Calculated properties

Compound & Space group & Functional & Result \\
\hline
Zn$_{2}$SnSiAs$_{3}$P & P1 & HISS+SOC & cell volume V 179.3 Å³; number of formula units Z 1 \\
KF$_{2}$ & I4/mmm & DFT-r2SCAN & conventional cell volume (Z = 2) 97.55 Å³ \\
KLaSiS$_{4}$ & P2$_{1}$ & HSEsol & unit cell volume 357.4 Å³; number of formula units Z 2; volume per atom 25.53 Å³ \\
InAlAs$_{2}$ & P3m1 & DFT-HSE06 & cell volume V 307.5 Å³; number of formula units Z 3 \\